According to HSE06, Cs2NaCdF6 in No. 225 (+3.6% biaxial strain in the (001) plane, other dimensions held) (remark: without LO-TO splitting) has a top zone-centre optical mode of 437 cm^-1.
At the r2SCAN+rVV10 level, RbSm2CuSe4 in No. 63 (remark: without LO-TO splitting) shows a top zone-centre optical mode of 209 cm^-1.
According to PBEsol, Hg4S3Se in I4/mmm (remark: without LO-TO splitting) has a top zone-centre optical mode of 242 cm^-1.
At the PBEsol level, YScAg4 in No. 12 (+0.5% biaxial strain in the (010) plane) (remark: without LO-TO splitting) shows a top zone-centre optical mode of 223 cm^-1.
At the r2SCAN level, TlCdZrF7 in No. 63 (remark: has imaginary modes; without LO-TO splitting) shows a top zone-centre optical mode of 590 cm^-1.
According to r2SCAN, CdHgZn2S4 in No. 8 (+1.5% uniaxial strain along [010]) (remark: without LO-TO splitting) has a top zone-centre optical mode of 315 cm^-1.
According to rev-vdW-DF2, caesium hexafluorohafnate in No. 164 (remark: without LO-TO splitting) has a top zone-centre optical mode of 574 cm^-1.
According to PBEsol, MgZn5O6 in No. 164 (+1% uniaxial strain along [0001]) (remark: without LO-TO splitting) has a top zone-centre optical mode of 590 cm^-1.
At the PBEsol level, orthorhombic perovskite lanthanum gallium oxide (+0.75% biaxial strain in the (001) plane) (remark: without LO-TO splitting) shows a top zone-centre optical mode of 670 cm^-1.
At the EAM (force field) level, CoAl8 in I4/mmm (remark: without LO-TO splitting) shows a top zone-centre optical mode of 276 cm^-1.
According to r2SCAN, K2ZnGe2O6 in No. 20 (remark: without LO-TO splitting) has a top zone-centre optical mode of 860 cm^-1.
At the PET-MAD-S 1.6 (machine-learned potential) level, BaIn3 in Pm-3m (remark: without LO-TO splitting) shows a top zone-centre optical mode of 117 cm^-1.